DFT results

Q: What does DFT (r2SCAN) give for ReFeCo (space group P3m1) (remark: doubtful)?
A: The C11 is 303.3 GPa, the C12 is 293.9 GPa, the C13 is 132.8 GPa, the C33 is 342.3 GPa and the C44 is -50.98 GPa.

Q: What does r2SCAN+rVV10 give for orthorhombic SiS2 (space group Ibam) (at 600 K)?
A: The frequency at 50% cumulative lattice thermal conductivity for 100 nm grains is 162 1/cm and the frequency at 90% cumulative lattice thermal conductivity for 100 nm grains is 340 1/cm.

Task: estimate the hybrid DFT (HSE06) result for HfRh2Co (space group P4/mmm) (remark: without LO-TO splitting).
Answer: top zone-centre optical mode 227 1/cm

Q: What does PBEsol+SOC give for IrPdCo2Si2 (space group P4mm)?
A: The calculated band gap E_g is 0.00 eV.